According to BEEF-vdW, tetragonal Sn8CoFe3 (P422) (remark: not the ground state) has a unit-cell volume of 234.3 Å³, a number of atoms in the cell of 12 and a volume per atom of 19.53 Å³. At the DFT (r2SCAN) level, tetragonal Sn2ZnY (P4/nmm) shows a unit-cell volume of 186.1 Å³ and a number of formula units Z of 2. According to DFT (r2SCAN), orthorhombic SiSn (Imm2) has a unit-cell volume of 228.8 Å³, a number of atoms in the cell of 8 and a volume per atom of 28.60 Å³. At the PET-OMat-S (machine-learned potential) level, rutile TaO2 (P42/mnm) shows a unit-cell volume (Z = 2) of 71.66 Å³ and a volume per atom of 11.94 Å³.